Calculations on AcSeS (P21/c) with r2SCAN+rVV10 yield a nearest neighbours (Se–Se) of 2.48 Å and a nearest neighbours (Ac–S) of 3.01 Å.

Calculations on Li2SiTe3 (Imm2, no. 44) with LDA yield a formation energy of -0.48 eV/atom.

With PBEsol with spin–orbit coupling, we obtain for FeB-type hafnium monosilicide (Pnma, no. 62) a phonon energy below which half of the resistivity at 77 K lies of 15 meV.

Calculations on NaLi5MgTe4 (Cmcm) with r2SCAN+rVV10 yield an electrons' distance to the next band at their edge of 0.41 eV, a holes' least distance to the next band, among the states near their edge of 0.00 eV, a hole mass in the lightest direction of 0.77 mₑ, a hole mass in the heaviest direction of 1.76 mₑ, a distance from the holes' edge to the other spin's of 0.00 eV and a holes' distance to the next band at their edge of 0.00 eV.

Calculations on C12H12F6N4Si (P-1, no. 2) with r2SCAN+rVV10 yield an elastic constant (C24) of 0.1 GPa, an elastic constant (C25) of -2.9 GPa, an elastic constant (C26) of 2.3 GPa, an elastic constant (C34) of 1.7 GPa, an elastic constant (C35) of -11.3 GPa and an elastic constant (C36) of 6.7 GPa.

With HSE06 with spin–orbit coupling, we obtain for electrons in the conduction band of BiTeO4 (Cc, no. 9) a highest power factor over relaxation time (300 K) of 12 ×10¹⁰ W/(m K² s), a highest power factor over relaxation time (600 K) of 24 ×10¹⁰ W/(m K² s) and a highest power factor over relaxation time (900 K) of 30 ×10¹⁰ W/(m K² s).

With vdW-DF2, we obtain for AgI3 (R-3m) (at 3 GPa) a volume of 38.7 Å³/atom.

With r²SCAN, we obtain for BiPbCs (C2221, no. 20) a density of 6.88 g/cm³, an energy above competing phases of -49 meV/atom and a cohesive energy of 2.35 eV/atom.

Calculations on holes in Ca3(AsO4)2 (R-3m) with HSE06 with spin–orbit coupling yield a Seebeck coefficient at 900 K (doping 1e+18 per cm³) of 860 μV/K, a Seebeck coefficient at 900 K (doping 1e+19 per cm³) of 662 μV/K, a Seebeck coefficient at 900 K (doping 1e+20 per cm³) of 464 μV/K and a Seebeck coefficient at 900 K (doping 1e+21 per cm³) of 268 μV/K.

Calculations on Co2SrF6 (P-31m, no. 162) with r2SCAN+U and HSE06 yield a highest polar longitudinal frequency of 486 cm-1.

With r²SCAN, we obtain for U3Ni4P4 (Immm) an electrons per atom (filled shells, U 6d) of 2.9, an electrons per atom (filled shells, U 5f) of 3.0, a band centre from the Fermi level (filled shells, U 5f) of -0.72 eV, an electrons per atom (filled shells, Ni 3d) of 8.8, a band centre from the Fermi level (filled shells, Ni 3d) of -2.50 eV and an electrons per atom (filled shells, P 3p) of 3.5.

Calculations on a (201) slab of Th3Si2 (P4/mbm, no. 127) (Si-terminated, with Th beneath) with r²SCAN yield a surface energy of 1.31 J/m2.

Calculations on antisite vanadium on the gallium sublattice in GaVO4 (gallium vanadate) (Cmcm, no. 63) with r2SCAN with HSE06 band edges yield a zero phonon line (hole capture at charge 0) of 2.45 eV, a relaxation energy (hole capture at charge 0) of 0.56 eV, a mean phonon energy (hole capture at charge 0) of 96 meV and an emission peak if radiative (hole capture at charge 0) of 1.89 eV.

With HSE06+BSE, we obtain for SrSnF6 (P312) a binding energy of the lowest direct exciton of 2.877 eV, an energy of the lowest bright exciton of 5.591 eV and a refractive index at 589 nm with excitons of 1.483.

Calculations on C8H8N4S (P-1, no. 2) with HSE06 yield a computed least direct gap of 3.47 eV and a computed band gap with spin-orbit coupling of 3.34 eV.

Calculations on Sn3SeS5 (P3m1, no. 156) (+1.5% biaxial strain in the (0001) plane, other dimensions held) with r2SCAN+D3(BJ) yield an energy relative to the unstrained cell of 5.272 meV/atom and a mean in-plane stress, positive in tension of 2.312 GPa.

With r²SCAN, we obtain for a (001) slab of Ga3Ru2La2 (P-1, no. 2) (Ga-terminated, with La beneath) a work function of 3.85 eV.

Calculations on cubic perovskite potassium nickel trifluoride with PBEsol (remark: in its own antiferromagnetic order) yield a magnetic moment of 0.00 μB/atom.

Calculations on WGe (P213, no. 198) (-4.5% uniaxial strain along [111]) with LDA+SOC yield a density of states within about 0.2 eV of the Fermi level of 0.608 states/eV per atom.

With r²SCAN, we obtain for Mg2Ti5 (C2/m, no. 12) a computed band gap of 0.00 eV.

With r²SCAN, we obtain for a neutral N vacancy in Dy3InN (Pm-3m) (N-rich) a unrelaxed formation energy of 5.13 eV.

Calculations on Cu3PtY2La2 (Cm, no. 8) with BEEF-vdW (remark: doubtful: it includes the strain energy of another functional's geometry) yield a formation energy of -0.47 eV/atom.

Calculations on VMnMg2O4 (Pmma, no. 51) with r2SCAN+U yield a volume of 9.9 Å³/atom.

With r²SCAN, we obtain for Na2Ba3Pd (Cmmm) a mean Bader charge (Na) of -0.24 e, a mean Bader charge (Ba) of 0.76 e and a mean Bader charge (Pd) of -1.79 e.

With r²SCAN, we obtain for Al2Au3Cu (Imma, no. 74) an interband ε2 (3 eV) of 11 and an interband ε2 (5 eV) of 3.6.

Calculations on In3MgSr (I-4m2, no. 119) with PBEsol yield a volume of 27.2 Å³/atom.

Calculations on C10H8N2O7P2Sn3 (P-1, no. 2) with r2SCAN with spin–orbit coupling yield a valence spin splitting of 0.00 meV, a valence spin splitting coefficient α of 0.00 eV Å, a conduction spin splitting of 0.00 meV and a conduction spin splitting coefficient α of 0.00 eV Å.

With SevenNet-0 (machine-learned potential), we obtain for Ga2CoFe3Cr2C2 (Fmmm, no. 69) a transverse speed of sound in a polycrystal of 2.847 km/s and an elastic Debye temperature of 428.6 K.

With r2SCAN with spin–orbit coupling, we obtain for electrons in the conduction band of CdSrGe (Pnma, no. 62) (remark: The undoped crystal's own electrons and holes change the coefficient by 10 μV/K or more up to 10²⁰ per cm³ at 300 K, up to 10²⁰ at 600 K and up to 10²¹ at 900 K, and the second set's often at heavier doping and lower temperature too. Those values hang on the overlap, and on giving electrons and holes the same relaxation time. r2SCAN can close a real gap. HSE06 gives these bands no gap) a Seebeck coefficient at 900 K (doping 1e+18 per cm³) of -35 μV/K, a Seebeck coefficient at 900 K (doping 1e+19 per cm³) of -37 μV/K, a Seebeck coefficient at 900 K (doping 1e+20 per cm³) of -51 μV/K and a Seebeck coefficient at 900 K (doping 1e+21 per cm³) of -88 μV/K.

With r2SCAN+U+rVV10, we obtain for NH4NiPO4·H2O (Pmn21, no. 31) a mean spins with what they induce (Ni) of 2 μB.

With r²SCAN, we obtain for Ag5Se2F2 (C2/m) an elastic constant (C46) of 2.0 GPa.

With r²SCAN, we obtain for Sn2Nb5Ge (I4/mcm, no. 140) a mean Bader basin volume (Nb) of 16.8 Å³, a mean Bader basin volume (Sn) of 22.5 Å³ and a mean Bader basin volume (Ge) of 17.9 Å³.